Computed values

Crystal; Symmetry; Method; Unit cell volume (18 atoms) [Å³]; Volume per atom [Å³]
Sr3Co2N4; I4/mmm; DFT-r2SCAN; 314.3; 17.46